Simulation summary

Within MACE-MPA-0+D3(BJ) (machine-learned potential), a sheet of CdCl2 in R-3m (4 layers) is found to have a cleavage energy Ecl of 0.21 J/m^2. A nanosheet of ordered W0.5Mo0.5S2 in Pm, monoclinic (1 ML) was studied in MACE-MPA-0+D3(BJ) (machine-learned potential), where its cleavage energy Ecl equals 0.52 J/m^2.